DFT results

Formula & Symmetry & Functional & Magnetization M [μB per atom] \\
\hline
NH4Fe(HPO3)2 & P63mc & r2SCAN+U+rVV10 & 0.00 \\
ScFeCo2Sb2 & Pmn21 & r²SCAN & 0.50 \\